TiMoH2S2 in Pmc21 was studied in r2SCAN+rVV10, where its unit cell volume (Z = 2) equals 139.1 Å³. Within PET-OMAD-S (machine-learned potential), K<sub>2</sub>Ba<sub>3</sub>Ca<sub>3</sub> in R3m is found to have a unit cell volume (hexagonal axes) of 1286 Å³ and a number of formula units Z of 3. Y<sub>4</sub>O<sub>4</sub>BrCl<sub>3</sub> in I4mm was studied in SevenNet-0 (machine-learned potential), where its unit cell volume equals 487.3 Å³ and its number of formula units Z equals 2. Within r2SCAN+rVV10, K<sub>2</sub>(SO<sub>3</sub>F)(HSO<sub>4</sub>)·2H<sub>2</sub>O in Pc is found to have a cell volume V (Z = 2) of 470.1 Å³. Within DFT (PBEsol), ordered Cd<sub>0.5</sub>Hg<sub>0.5</sub>Se in P-4m2 is found to have a cell volume (4 atoms) of 114.3 Å³. LaRu<sub>2</sub>Si<sub>2</sub>N in I4/mmm was studied in hybrid DFT (HSE06), where its unit-cell volume equals 190.0 Å³, its number of atoms in the cell equals 12 and its volume per atom equals 15.83 Å³. Within r2SCAN+rVV10, CaMgBi in I4/mmm is found to have a cell volume (12 atoms) of 334.2 Å³. Cu<sub>2</sub>CdSiSe<sub>4</sub> in Pmn2<sub>1</sub> was studied in DFT (r2SCAN), where its cell volume equals 358.6 Å³ and its number of atoms in the cell equals 16. CdZn3O4 in I-42m was studied in MACE-MPA-0 (machine-learned potential), where its cell volume (16 atoms) equals 214.7 Å³ and its volume per atom equals 13.42 Å³. Within r2SCAN-L, K3 Na2 P2 Rb1 in P3m1 is found to have a unit cell volume of 248.4 Å³ and a number of formula units Z of 1. Within hybrid DFT (HSE06), Li<sub>2</sub>BeSn in F-43m is found to have a unit cell volume (Z = 4) of 234.5 Å³. Within SevenNet-l3i5+D3(BJ) (machine-learned potential), NaAgTiF<sub>6</sub> in P312 is found to have a conventional cell volume of 132.6 Å³ and a number of formula units Z of 1. L21 MgNi<sub>2</sub>Sb was studied in DFT (PBEsol), where its unit-cell volume equals 226.8 Å³ and its number of formula units Z equals 4. Within DFT (r2SCAN), CaReO<sub>4</sub> in P2<sub>1</sub>/c is found to have a volume of the conventional unit cell of 321.1 Å³ and a number of atoms in the cell of 24. Within N12, Ag2CdO4 in I41/a is found to have a unit cell volume (Z = 4) of 345.9 Å³ and a volume per atom of 12.35 Å³. K4DyNi2Se6 in C2 was studied in DFT (PBE), where its cell volume V equals 755.6 Å³, its number of atoms in the cell equals 26 and its volume per atom equals 29.06 Å³. BaCaBiBr in R-3m was studied in hybrid DFT (HSE06), where its unit cell volume (hexagonal axes) equals 957.7 Å³ and its number of atoms in the cell equals 24. Within DFT (PBE), K2ZnZrSe4 in F-43m is found to have a unit cell volume of 1430 Å³, a number of formula units Z of 4 and a volume per atom of 44.70 Å³. Within DFT (r2SCAN), KGa<sub>3</sub>O<sub>5</sub> in R32 is found to have a unit cell volume (hexagonal axes, 54 atoms) of 604.8 Å³ and a volume per atom of 11.20 Å³. Within DFT (r2SCAN), B2 AlCo in Pm-3m is found to have a unit-cell volume of 22.50 Å³ and a number of formula units Z of 1. Na3CuI4 in R-3m was studied in PBE+D3(BJ), where its conventional cell volume (hexagonal axes) equals 710.6 Å³ and its number of formula units Z equals 3. Within vdW-DF-C09, Rh (rhodium metal) in Fm-3m is found to have a conventional cell volume of 54.51 Å³ and a number of atoms in the cell of 4. Within optB88-vdW, Mg<sub>2</sub>SnPbS<sub>2</sub>Se<sub>2</sub> in Cm is found to have a unit cell volume (Z = 2) of 380.2 Å³ and a volume per atom of 23.76 Å³. Within MACE-MPA-0 (machine-learned potential), CsNaPdSe<sub>2</sub> in Imm2 is found to have a volume of the unit cell of 303.3 Å³ and a number of formula units Z of 2. Li5NCl2 in R-3m was studied in r2SCAN+rVV10, where its unit cell volume (hexagonal axes, Z = 3) equals 320.4 Å³. β-rubidium silanide was studied in N12, where its cell volume V (Z = 2) equals 182.8 Å³ and its volume per atom equals 18.28 Å³. Ti<sub>3</sub>MoGa<sub>2</sub> in P4/mmm was studied in DFT (r2SCAN), where its volume of the conventional unit cell equals 94.39 Å³ and its number of formula units Z equals 1. Within MACE-MPA-0 (machine-learned potential), ZrGe<sub>3</sub>O<sub>8</sub> in Cmmm is found to have a volume of the unit cell of 254.3 Å³ and a number of formula units Z of 2. Within DFT (LDA), CrB-type BaPb is found to have a unit cell volume (Z = 4) of 307.4 Å³. Y<sub>3</sub>ZrCo<sub>6</sub>Al<sub>2</sub> in R3m was studied in vdW-DF3-opt1, where its cell volume (hexagonal axes) equals 541.9 Å³ and its number of atoms in the cell equals 36. In<sub>2</sub>B<sub>2</sub>As<sub>3</sub>Sb in P1 was studied in DFT (PBEsol), where its cell volume V equals 168.1 Å³, its number of atoms in the cell equals 8 and its volume per atom equals 21.01 Å³. Within hybrid DFT (HSE06), Hg<sub>2</sub>Ge<sub>2</sub>N<sub>3</sub>As in C2 is found to have a unit cell volume of 265.7 Å³ and a number of atoms in the cell of 16.